According to r²SCAN, MgCdZnS3 (Imm2) has an orientationally averaged effective hole mass (harmonic average) of 0.545 m_0.
At the r²SCAN level, CsRb2Ag3As2 (R-3m) ((0001) biaxial strain, ε∥ = -4.5%, ε⊥ = 0) shows an orientationally averaged effective hole mass (harmonic average) of 0.471 m_0, an E_strained − E_unstrained of 23.62 meV atom⁻¹ and a direction-averaged in-plane stress σip (positive for tension) of -3.057 GPa.